W2SeS3 (space group Pm, monoclinic), N-on-Se substitution (N_Se), growth conditions giving the lowest defect formation energy / r²SCAN+rVV10 with HSE06 band edges / formation energy with Fermi level at valence band top (charge 0): 1.43 eV / formation energy with Fermi level at valence band top (charge -1): 1.52 eV